Simulation summary

When P6_3/m Si3N4(11-20) deposited on I-42d AgInS2(101) is calculated with r2SCAN+rVV10, the interfacial work of separation is 1.53 J m-2, the shortest film–substrate distance is 1.78 Å and the dipole potential step across the interface is 1.80 eV.

We ran r2SCAN+rVV10 on Pm-3m SrTiO3(100) on P4/nmm BiOF(001) and found that its interfacial work of separation is 1.55 J m-2, its shortest film–substrate distance is 2.06 Å and its dipole potential step across the interface is 0.54 eV.

When P42/mnm GeO2(110) on I-42d CuAlSe2(101) is calculated with r2SCAN+rVV10, the interfacial work of separation is 1.10 J m-2, the shortest film–substrate distance is 1.87 Å and the dipole potential step across the interface is 0.03 eV.

When Pmc2_1 ScAlN2(010) [wurtzite (10-10)] deposited on I4_1/a BaAu2O4(100) is calculated with r2SCAN+rVV10, the interfacial work of separation is 2.70 J m-2, the shortest film–substrate distance is 2.10 Å and the dipole potential step across the interface is -1.57 eV.

In the lab, Sn on BN (hexagonal) shows a work of adhesion of 0.06 J/m² (1323 K, liquid metal, nonreactive, contact angle). When the BN(110) (zinc blende structure)/Sn(100) interface is calculated with r2SCAN+rVV10 (remark: this method failed its lab check), the interfacial work of separation is 0.41 J m-2, the work of adhesion (limited to the metal's work of cohesion) is 0.41 J m-2 and the contact angle θ is 108 °.

We ran r2SCAN+rVV10 on Cmcm La3TaO7(001) on Pm-3m SrTiO3(110) and found that its interfacial work of separation is 1.43 J m-2, its shortest film–substrate distance is 2.03 Å and its dipole potential step across the interface is -0.957 eV.

We ran r2SCAN+rVV10 on P4/nmm Ta2Se(001) on P63/mmc Ru(0001) and found that its interfacial work of separation is 1.58 J m-2, its shortest film–substrate distance is 2.44 Å and its contact potential difference V_CPD is -1.39 eV.

When P2_1/m HfS3(001) deposited on P-3m1 ThCu2P2(0001) is calculated with r2SCAN+rVV10, the interfacial work of separation is 0.61 J m-2, the shortest film–substrate distance is 2.37 Å and the dipole potential step across the interface is 0.73 eV.

We ran r2SCAN+rVV10 on Fm-3m Pt(100) on Pm-3m SrTiO3(100) (remark: this method failed a lab check: work of separation) and found that its interfacial work of separation is 2.02 J m-2.

When Fm-3m TaC(100) deposited on Amm2 BaTiO3(100) is calculated with r2SCAN+rVV10 (remark: this method failed a lab check: work of separation), the interfacial work of separation is 1.49 J m-2.

When Cm AlGa3N4(010) [wurtzite (11-20)] deposited on Pbcn MgNb2O6(100) is calculated with r2SCAN+rVV10, the interfacial work of separation is 1.62 J m-2, the shortest film–substrate distance is 1.90 Å and the dipole potential step across the interface is 1.81 eV.

We ran r2SCAN+rVV10 on P-3m1 MgBr2(0001) deposited on P6_3/mmc MoS2(0001), lattice match 2 and found that its interfacial work of separation is 0.226 J m-2, its shortest film–substrate distance is 3.50 Å and its dipole potential step across the interface is -0.150 eV.